Calculations on the (20-1) surface of monoclinic NiCo2Se4 (top layer Se, then Co) with DFT (r2SCAN) yield a moment within spheres of topmost atoms (Ni) of 0.90 μB.
With DFT (r2SCAN), we obtain for the (001) surface of orthorhombic TaCoP in Pnma (top layer Co, then P) a moment within spheres of topmost atoms (Co) of 1.41 μB.